Calculated properties

r2SCAN gives orthorhombic Al5PdRhSr [Imm2, orthorhombic] a plasma frequency of 4.92 eV, a rms Fermi velocity of 6.62 ×10⁵ m/s, a resistivity times mean free path of 14.1 ×10⁻¹⁶ Ω m², a lowest plasma frequency of 4.00 eV, a highest plasma frequency of 5.66 eV and a resistivity times mean free path along best axis of 11.0 ×10⁻¹⁶ Ω m².

r2SCAN predicts that monoclinic AlBa2Si [P21/m, monoclinic] has a plasma frequency of 1.58 eV, a rms Fermi velocity of 2.90 ×10⁵ m/s, a resistivity times mean free path of 65.3 ×10⁻¹⁶ Ω m², a lowest plasma frequency of 0.75 eV, a highest plasma frequency of 2.11 eV and a resistivity times mean free path along best axis of 40.1 ×10⁻¹⁶ Ω m².

r2SCAN gives Fr2YbF4 [I4/mmm] a plasma frequency of 1.37 eV, a rms Fermi velocity of 1.56 ×10⁵ m/s, a resistivity times mean free path of 109 ×10⁻¹⁶ Ω m², a lowest plasma frequency of 1.29 eV, a highest plasma frequency of 1.41 eV and a resistivity times mean free path along best axis of 95.8 ×10⁻¹⁶ Ω m².

r2SCAN predicts that orthorhombic Ag6ScLa5 [Immm, orthorhombic] has a plasma frequency of 3.14 eV, a rms Fermi velocity of 3.51 ×10⁵ m/s, a resistivity times mean free path of 19.2 ×10⁻¹⁶ Ω m², a lowest plasma frequency of 2.97 eV, a highest plasma frequency of 3.32 eV and a resistivity times mean free path along best axis of 17.3 ×10⁻¹⁶ Ω m².

r2SCAN gives orthorhombic AlZn3Zr2 [Fmmm, orthorhombic] a plasma frequency of 3.30 eV, a rms Fermi velocity of 4.10 ×10⁵ m/s, a resistivity times mean free path of 19.4 ×10⁻¹⁶ Ω m², a lowest plasma frequency of 3.11 eV, a highest plasma frequency of 3.56 eV and a resistivity times mean free path along best axis of 17.3 ×10⁻¹⁶ Ω m².

r2SCAN predicts that Ca3Ga5 [Cmcm] has a plasma frequency of 2.90 eV, a rms Fermi velocity of 5.42 ×10⁵ m/s, a resistivity times mean free path of 33.0 ×10⁻¹⁶ Ω m², a lowest plasma frequency of 2.02 eV, a highest plasma frequency of 3.87 eV and a resistivity times mean free path along best axis of 18.8 ×10⁻¹⁶ Ω m².

r2SCAN+rVV10 gives monoclinic In2ScTmTe4 [P2/m, monoclinic] a plasma frequency of 0.78 eV, a rms Fermi velocity of 2.89 ×10⁵ m/s, a resistivity times mean free path of 321 ×10⁻¹⁶ Ω m², a lowest plasma frequency of 0.76 eV, a highest plasma frequency of 0.80 eV and a resistivity times mean free path along best axis of 271 ×10⁻¹⁶ Ω m².

r2SCAN gives EuSi2 [P6/mmm] a plasma frequency of 3.23 eV, a rms Fermi velocity of 4.21 ×10⁵ m/s, a resistivity times mean free path of 21.3 ×10⁻¹⁶ Ω m², a lowest plasma frequency of 2.47 eV, a highest plasma frequency of 3.54 eV and a resistivity times mean free path along best axis of 18.1 ×10⁻¹⁶ Ω m².

r2SCAN gives orthorhombic Ir2V3Ti3 [Pmm2, orthorhombic] a plasma frequency of 3.09 eV, a rms Fermi velocity of 2.80 ×10⁵ m/s, a resistivity times mean free path of 15.8 ×10⁻¹⁶ Ω m², a lowest plasma frequency of 2.77 eV, a highest plasma frequency of 3.49 eV and a resistivity times mean free path along best axis of 12.9 ×10⁻¹⁶ Ω m².

r2SCAN predicts that tetragonal Sn3CoSr [I4mm, tetragonal] has a plasma frequency of 3.31 eV, a rms Fermi velocity of 4.87 ×10⁵ m/s, a resistivity times mean free path of 22.9 ×10⁻¹⁶ Ω m², a lowest plasma frequency of 2.98 eV, a highest plasma frequency of 3.88 eV and a resistivity times mean free path along best axis of 18.4 ×10⁻¹⁶ Ω m².

r2SCAN gives Ca2PdAu3Zn4 [P-4m2] a plasma frequency of 4.76 eV, a rms Fermi velocity of 6.54 ×10⁵ m/s, a resistivity times mean free path of 15.5 ×10⁻¹⁶ Ω m², a lowest plasma frequency of 4.47 eV, a highest plasma frequency of 4.90 eV and a resistivity times mean free path along best axis of 14.0 ×10⁻¹⁶ Ω m².

r2SCAN gives hexagonal InZr6Sc [P-6m2, hexagonal] a plasma frequency of 1.45 eV, a rms Fermi velocity of 2.08 ×10⁵ m/s, a resistivity times mean free path of 53.1 ×10⁻¹⁶ Ω m², a lowest plasma frequency of 1.36 eV, a highest plasma frequency of 1.61 eV and a resistivity times mean free path along best axis of 43.2 ×10⁻¹⁶ Ω m².

r2SCAN+rVV10 gives monoclinic AuBa6As2N [P21/c, monoclinic] a plasma frequency of 0.70 eV, a rms Fermi velocity of 1.97 ×10⁵ m/s, a resistivity times mean free path of 207 ×10⁻¹⁶ Ω m², a lowest plasma frequency of 0.42 eV, a highest plasma frequency of 0.98 eV and a resistivity times mean free path along best axis of 112 ×10⁻¹⁶ Ω m².

r2SCAN+rVV10 gives orthorhombic AlYC [Cmcm, orthorhombic] a plasma frequency of 2.78 eV, a rms Fermi velocity of 6.32 ×10⁵ m/s, a resistivity times mean free path of 42.0 ×10⁻¹⁶ Ω m², a lowest plasma frequency of 2.35 eV, a highest plasma frequency of 3.36 eV and a resistivity times mean free path along best axis of 30.3 ×10⁻¹⁶ Ω m².

r2SCAN predicts that Sc2Mn2Ge2C [C2/m] has a plasma frequency of 2.09 eV, a rms Fermi velocity of 2.46 ×10⁵ m/s, a resistivity times mean free path of 30.1 ×10⁻¹⁶ Ω m², a lowest plasma frequency of 1.13 eV, a highest plasma frequency of 2.91 eV and a resistivity times mean free path along best axis of 17.1 ×10⁻¹⁶ Ω m².

r2SCAN predicts that cubic Mn2VAs [Fm-3m, cubic] has a plasma frequency of 3.66 eV, a rms Fermi velocity of 2.87 ×10⁵ m/s, a resistivity times mean free path of 12.5 ×10⁻¹⁶ Ω m² and a spin polarisation of current of -26 %.

r2SCAN predicts that Ba2Zn3Ge5 [Ibam] has a plasma frequency of 4.08 eV, a rms Fermi velocity of 7.24 ×10⁵ m/s, a resistivity times mean free path of 22.9 ×10⁻¹⁶ Ω m², a lowest plasma frequency of 1.78 eV, a highest plasma frequency of 5.16 eV and a resistivity times mean free path along best axis of 14.6 ×10⁻¹⁶ Ω m².

r2SCAN predicts that monoclinic Au5Ge2 [C2/c, monoclinic] has a plasma frequency of 4.58 eV, a rms Fermi velocity of 6.62 ×10⁵ m/s, a resistivity times mean free path of 16.5 ×10⁻¹⁶ Ω m², a lowest plasma frequency of 4.28 eV, a highest plasma frequency of 4.94 eV and a resistivity times mean free path along best axis of 14.3 ×10⁻¹⁶ Ω m².

r2SCAN predicts that orthorhombic PtScSi3 [Cmmm, orthorhombic] has a plasma frequency of 4.08 eV, a rms Fermi velocity of 6.60 ×10⁵ m/s, a resistivity times mean free path of 20.7 ×10⁻¹⁶ Ω m², a lowest plasma frequency of 2.48 eV, a highest plasma frequency of 4.71 eV and a resistivity times mean free path along best axis of 15.2 ×10⁻¹⁶ Ω m².

r2SCAN+rVV10 predicts that trigonal Nb3Se2S4 [P3m1, trigonal] has a plasma frequency of 1.55 eV, a rms Fermi velocity of 2.19 ×10⁵ m/s, a resistivity times mean free path of 54.4 ×10⁻¹⁶ Ω m², a lowest plasma frequency of 1.01 eV, a highest plasma frequency of 1.76 eV and a resistivity times mean free path along best axis of 42.2 ×10⁻¹⁶ Ω m².

r2SCAN gives tetragonal Cu6CaAs2 [P4/mmm, tetragonal] a plasma frequency of 5.20 eV, a rms Fermi velocity of 7.17 ×10⁵ m/s, a resistivity times mean free path of 14.1 ×10⁻¹⁶ Ω m², a lowest plasma frequency of 4.96 eV, a highest plasma frequency of 5.32 eV and a resistivity times mean free path along best axis of 13.6 ×10⁻¹⁶ Ω m².

r2SCAN gives Sc5MgZr2 [P-1] a plasma frequency of 1.64 eV, a rms Fermi velocity of 1.48 ×10⁵ m/s, a resistivity times mean free path of 28.9 ×10⁻¹⁶ Ω m², a lowest plasma frequency of 1.06 eV, a highest plasma frequency of 2.36 eV and a resistivity times mean free path along best axis of 14.4 ×10⁻¹⁶ Ω m².

r2SCAN gives rhombohedral UPa3Li3Se8 [R-3m, rhombohedral] a plasma frequency of 1.08 eV, a rms Fermi velocity of 1.80 ×10⁵ m/s, a resistivity times mean free path of 86.7 ×10⁻¹⁶ Ω m², a lowest plasma frequency of 1.02 eV, a highest plasma frequency of 1.19 eV and a resistivity times mean free path along best axis of 82.4 ×10⁻¹⁶ Ω m².

r2SCAN gives NbVPt4 [Pmmm] a plasma frequency of 4.20 eV, a rms Fermi velocity of 4.51 ×10⁵ m/s, a resistivity times mean free path of 14.7 ×10⁻¹⁶ Ω m², a lowest plasma frequency of 2.66 eV, a highest plasma frequency of 5.52 eV and a resistivity times mean free path along best axis of 9.26 ×10⁻¹⁶ Ω m².

r2SCAN predicts that triclinic SnGa4Mg2 [P-1, triclinic] has a plasma frequency of 4.62 eV, a rms Fermi velocity of 7.76 ×10⁵ m/s, a resistivity times mean free path of 19.5 ×10⁻¹⁶ Ω m², a lowest plasma frequency of 3.55 eV, a highest plasma frequency of 5.99 eV and a resistivity times mean free path along best axis of 13.0 ×10⁻¹⁶ Ω m².

r2SCAN gives tetragonal Bi2ZnPd9 [P4/mmm, tetragonal] a plasma frequency of 2.02 eV, a rms Fermi velocity of 2.94 ×10⁵ m/s, a resistivity times mean free path of 43.1 ×10⁻¹⁶ Ω m², a lowest plasma frequency of 1.98 eV, a highest plasma frequency of 2.09 eV and a resistivity times mean free path along best axis of 40.3 ×10⁻¹⁶ Ω m².

r2SCAN gives Ti2RhPdCu2Al2 [P-4m2] a plasma frequency of 3.17 eV, a rms Fermi velocity of 2.92 ×10⁵ m/s, a resistivity times mean free path of 14.8 ×10⁻¹⁶ Ω m², a lowest plasma frequency of 3.14 eV, a highest plasma frequency of 3.19 eV and a resistivity times mean free path along best axis of 14.5 ×10⁻¹⁶ Ω m².

r2SCAN gives BaMg2Zn [R3m] a plasma frequency of 3.65 eV, a rms Fermi velocity of 5.12 ×10⁵ m/s, a resistivity times mean free path of 22.0 ×10⁻¹⁶ Ω m², a lowest plasma frequency of 2.44 eV, a highest plasma frequency of 4.13 eV and a resistivity times mean free path along best axis of 18.9 ×10⁻¹⁶ Ω m².

r2SCAN+U gives tetragonal strontium chromite a plasma frequency of 2.47 eV, a rms Fermi velocity of 2.09 ×10⁵ m/s, a resistivity times mean free path of 18.9 ×10⁻¹⁶ Ω m², a lowest plasma frequency of 0.54 eV, a highest plasma frequency of 3.00 eV and a resistivity times mean free path along best axis of 12.9 ×10⁻¹⁶ Ω m².

r2SCAN gives hexagonal Fe3Cr3GeAs2 [P-62m, hexagonal] a plasma frequency of 3.15 eV, a rms Fermi velocity of 2.95 ×10⁵ m/s, a resistivity times mean free path of 18.4 ×10⁻¹⁶ Ω m², a lowest plasma frequency of 2.67 eV, a highest plasma frequency of 3.93 eV and a resistivity times mean free path along best axis of 13.7 ×10⁻¹⁶ Ω m².

r2SCAN gives tetragonal BePt4Co [P4/mmm, tetragonal] a plasma frequency of 6.80 eV, a rms Fermi velocity of 6.38 ×10⁵ m/s, a resistivity times mean free path of 7.59 ×10⁻¹⁶ Ω m², a lowest plasma frequency of 5.12 eV, a highest plasma frequency of 7.51 eV and a resistivity times mean free path along best axis of 6.36 ×10⁻¹⁶ Ω m².

r2SCAN gives monoclinic Ga3Mg9Ba [C2/m, monoclinic] a plasma frequency of 4.74 eV, a rms Fermi velocity of 7.58 ×10⁵ m/s, a resistivity times mean free path of 17.8 ×10⁻¹⁶ Ω m², a lowest plasma frequency of 3.78 eV, a highest plasma frequency of 5.96 eV and a resistivity times mean free path along best axis of 12.8 ×10⁻¹⁶ Ω m².